DFT results

compound; symmetry; method; result
HfWZr2S8; C2/m; GFN1-xTB (tight binding); cell volume V (24 atoms) 546.9 Å³
monoclinic CaAg2GeF8; P2/m; DFT-r2SCAN; unit cell volume (12 atoms) 177.0 Å³
orthorhombic zirconium triiodide; Pmmn; DFT-PBEsol; "unit-cell volume 598.1 Å³; number of atoms in the cell 16"
monoclinic Cu8Hg3RhSi4Te8Se8; C2; r²SCAN+rVV10; "conventional cell volume 1553 Å³; number of formula units Z 2"
cubic TiNi3; Fm-3m; DFT (LDA); "unit cell volume 177.7 Å³; number of atoms in the cell 16"
tetragonal BaNi2P2; I4/mmm; r²SCAN+SOC; "unit cell volume (Z = 2) 183.5 Å³; volume per atom 18.35 Å³"
Sn8STe7; Pmmm; DFT-PBEsol; "unit cell volume (16 atoms) 478.4 Å³; volume per atom 29.90 Å³"
monoclinic Cu2Se3; P2_1/m; HSE06+D3; unit cell volume (10 atoms) 214.8 Å³
orthorhombic NaIO2F2; Cmcm; SevenNet-0 (machine-learned potential); "volume of the conventional unit cell (24 atoms) 392.1 Å³; volume per atom 16.34 Å³"
Cu3ZrO5; P2/c; DFT-r2SCAN; "volume of the conventional unit cell 200.3 Å³; number of atoms in the cell 18"
bcc chromium; -; CHGNet 0.3.0 (machine-learned potential); unit cell volume (2 atoms) 23.33 Å³
tetragonal Ta5Nb3Pt4; I4mm; r²SCAN+SOC; "volume of the conventional unit cell 411.2 Å³; number of formula units Z 2; volume per atom 17.13 Å³"
orthorhombic LaCoAlGa; Cmc2_1; vdW-DF-cx; "conventional cell volume (Z = 4) 293.2 Å³; volume per atom 18.32 Å³"
ThCo; Cmcm; DFT-r2SCAN; unit cell volume (Z = 4) 163.3 Å³
Fe3Pd8; C2/m; DFT-r2SCAN; "conventional cell volume 315.9 Å³; number of atoms in the cell 22"
trigonal Hf4TiO5; P31m; r²SCAN+U; "unit-cell volume 363.3 Å³; number of formula units Z 3"